First-principles data

tetragonal scheelite BiVO₄ (I4₁/a); DFT-HSE06; cell volume (Z = 4) 304.2 Å³
YPt₃P (P4mm); DFT-PBEsol; cell volume (5 atoms) 85.13 Å³